Computed values

CuAu-ordered Ga2AsP (P-4m2), electrons by PBEsol on HSE06 bands -> transport effective mass along the a axis at 300 K 0.48 m_0, c-axis conductivity mass at 300 K 0.24 m_0